At the r2SCAN meta-GGA level, GdIrCu (#74) shows a size of the Cu NMR quadrupolar coupling CQ of 28.3 MHz and a Cu NQR frequency ν_NQR (highest line) of 15.3 MHz.
At the r2SCAN meta-GGA level, SrMg₄In (#51) shows a size of the In NMR quadrupolar coupling CQ of 123 MHz and an In NQR frequency ν_NQR (highest line) of 20.5 MHz.
At the r2SCAN meta-GGA level, Ca₂Pt₄Al₃Ge (#115) shows a size of the Ge NMR quadrupolar coupling CQ of 10.2 MHz and a Ge NQR frequency ν_NQR (highest line) of 1.71 MHz.
According to r²SCAN+rVV10, BaSb₂F₁₂ (#2) has a size of the Sb NMR quadrupolar coupling CQ of 38.3 MHz and a Sb NQR frequency ν_NQR (highest line) of 10.4 MHz.
At the r2SCAN meta-GGA level, ScCuAs₂ (#139) shows a size of the Cu NMR quadrupolar coupling CQ of 5.02 MHz and a Cu NQR frequency ν_NQR (highest line) of 2.51 MHz.
According to r²SCAN+rVV10, C₈H₁₃NO₃S (#4) has a size of the S NMR quadrupolar coupling CQ of 9.87 MHz and a S NQR frequency ν_NQR (highest line) of 5.23 MHz.
According to r2SCAN meta-GGA, LaCuSe₂ (#14) has a size of the Cu NMR quadrupolar coupling CQ of 8.66 MHz and a Cu NQR frequency ν_NQR (highest line) of 4.41 MHz.
According to r2SCAN meta-GGA, CsLiHfS3 (Cmcm) has a size of the Li NMR quadrupolar coupling CQ of 0.028 MHz, a Li NQR frequency ν_NQR (highest line) of 0.015 MHz, an electric field gradient Vzz at Hf of 7.62 ×10²¹ V/m², a (Vxx − Vyy)/Vzz at the Hf site of 0.70, a size of the Hf NMR quadrupolar coupling CQ of 621 MHz and a Hf NQR frequency ν_NQR (highest line) of 126 MHz.
At the r²SCAN+rVV10 level, TiNbSe₄ (#10) shows a size of the Nb NMR quadrupolar coupling CQ of 50.0 MHz and a Nb NQR frequency ν_NQR (highest line) of 8.32 MHz.
At the r2SCAN meta-GGA level, Ca₂Ag₃InGe₄ (#115) shows a size of the In NMR quadrupolar coupling CQ of 79.9 MHz and an In NQR frequency ν_NQR (highest line) of 13.3 MHz.
At the r2SCAN meta-GGA level, BaAg₃In₄ (#123) shows a size of the In NMR quadrupolar coupling CQ of 101 MHz and an In NQR frequency ν_NQR (highest line) of 15.5 MHz.
At the r2SCAN meta-GGA level, Ca₂Rh₃Ir₂B₄ (#69) shows a size of the B NMR quadrupolar coupling CQ of 0.697 MHz and a B NQR frequency ν_NQR (highest line) of 0.357 MHz.
At the r²SCAN+rVV10 level, Rb₄SrBr₆ (#167) shows a size of the Br NMR quadrupolar coupling CQ of 17.5 MHz and a Br NQR frequency ν_NQR (highest line) of 10.1 MHz.
At the r2SCAN meta-GGA level, NiGeP₃ (#9) shows a size of the Ge NMR quadrupolar coupling CQ of 32.1 MHz and a Ge NQR frequency ν_NQR (highest line) of 5.33 MHz.
According to r2SCAN meta-GGA, BaSrZn4 (Imm2) has a size of the Sr NMR quadrupolar coupling CQ of 14.4 MHz and a Sr NQR frequency ν_NQR (highest line) of 2.34 MHz.
At the r2SCAN meta-GGA level, CuZnSe2 (Pmn21) shows a size of the Zn NMR quadrupolar coupling CQ of 0.926 MHz and a Zn NQR frequency ν_NQR (highest line) of 0.271 MHz.